Simulation summary

[r2SCAN+rVV10] bismuth diselenide (BiSe2) [C2/m]: root-mean-square displacement of Bi along one axis at 298 K = 0.130 Å, root-mean-square displacement of Se along one axis at 298 K = 0.117 Å